Computed values

According to HSE06, Rb2YScSeS3 (Pm) has a volume of the conventional unit cell (Z = 1) of 213.3 Å³ and a volume per atom of 26.67 Å³.

At the r²SCAN+rVV10 level, K2Na3LiI6 (C2/m) shows a cell volume (Z = 2) of 845.8 Å³ and a volume per atom of 35.24 Å³.

According to r2SCAN, CS4Sc5 (I4/mmm) has a cell volume (20 atoms) of 337.6 Å³.

According to r²SCAN+rVV10, SeTb2Te2 (Pnma) has a unit cell volume (20 atoms) of 577.6 Å³.

According to PBE, rhombohedral In2O3 has a unit cell volume (hexagonal axes, 30 atoms) of 398.3 Å³.

According to r2SCAN, AsF6Li (Fm-3m) has a unit cell volume of 422.0 Å³ and a number of atoms in the cell of 32.

According to r2SCAN, CdCu2GeS4 (I-42m) has a volume of the unit cell (Z = 2) of 316.3 Å³ and a volume per atom of 19.77 Å³.

At the AM05 level, hcp Gd shows a unit cell volume of 62.38 Å³, a number of atoms in the cell of 2 and a volume per atom of 31.19 Å³.

According to r²SCAN+rVV10, F8PuSn2 (C2/m) has a conventional cell volume (22 atoms) of 353.5 Å³ and a volume per atom of 16.07 Å³.

According to mBEEF, vacancy-ordered double perovskite Cl6Cs2Te has a unit-cell volume (36 atoms) of 1236 Å³.

At the PBEsol level, Ca3HfO9Ti2 (P-3m1) shows a unit cell volume of 181.7 Å³ and a number of atoms in the cell of 15.

According to r2SCAN, LuInGa2N4 (I-4) has a unit cell volume of 217.0 Å³, a number of formula units Z of 2 and a volume per atom of 13.56 Å³.

At the r2SCAN level, Au2BaBiSb (P4/nmm) shows a unit-cell volume (Z = 2) of 279.3 Å³.

At the r²SCAN+rVV10 level, HgRb2SnTe4 (I-42m) shows a unit cell volume of 573.1 Å³ and a number of atoms in the cell of 16.

According to MACE-MPA-0 (machine-learned potential), MoN2Zr (P-6m2) has a unit cell volume (4 atoms) of 44.92 Å³ and a volume per atom of 11.23 Å³.

At the PBEsol level, Au2GaMg2 (Immm) shows a unit cell volume (Z = 2) of 187.3 Å³.

At the r2SCAN level, TlBiS2 (P63/mmc) shows a volume of the conventional unit cell of 436.5 Å³ and a number of formula units Z of 4.

At the HSE06 level, CsIrS2 (P63/mmc) shows a unit cell volume of 176.9 Å³ and a number of atoms in the cell of 8.

At the PET-OMat-S (machine-learned potential) level, ScInGaCrO6 (R3) shows a conventional cell volume (hexagonal axes) of 341.2 Å³ and a number of formula units Z of 3.

At the LDA level, Hg2MgSe2Te (Immm) shows a volume of the conventional unit cell (Z = 2) of 278.2 Å³.

At the r2SCAN level, AlSi6 (R-3m) shows a volume of the unit cell (hexagonal axes, 168 atoms) of 3431 Å³.

At the PBEsol level, O8Si2TiW (Imm2) (remark: doubtful) shows a cell volume (Z = 2) of 223.1 Å³.

At the r2SCAN level, BeNO2P (Cm) shows a volume of the unit cell of 101.3 Å³ and a number of atoms in the cell of 10.

According to LDA, Ag2S3SeSiZn (P1) has a volume of the unit cell of 162.9 Å³ and a number of atoms in the cell of 8.

According to r2SCAN, ClF3Ti (Pm-3m) has a volume of the conventional unit cell (Z = 1) of 62.49 Å³.

According to r2SCAN, BrNaO2Sr2 (R-3m) has a conventional cell volume (hexagonal axes) of 426.5 Å³ and a number of formula units Z of 3.

At the r2SCAN level, BSc3Sn4 (P-1) shows a unit-cell volume of 1345 Å³, a number of atoms in the cell of 64 and a volume per atom of 21.01 Å³.

According to MS1, CaGa3 (Pm-3m) has a unit cell volume (4 atoms) of 80.57 Å³.

At the r²SCAN+rVV10 level, KLiCdTe2 (I-4m2) shows a cell volume of 306.4 Å³ and a number of formula units Z of 2.

According to EAM (force field), CoCu3 (Cmmm) has a unit-cell volume (Z = 2) of 93.15 Å³ and a volume per atom of 11.64 Å³.

At the vdW-DF3-opt2 level, marcasite-type OsP2 (Pnnm) shows a volume of the conventional unit cell (6 atoms) of 89.04 Å³.

According to r²SCAN+U, LiPbMnCl6 (P-31c) has a unit cell volume of 438.1 Å³ and a number of atoms in the cell of 18.